Calculated properties

Task: estimate the r2SCAN+U+rVV10 result for monoclinic NaTlFe2I8 (C2/m, No. 12).
Answer: cell volume 1000 Å³ and number of atoms in the cell 24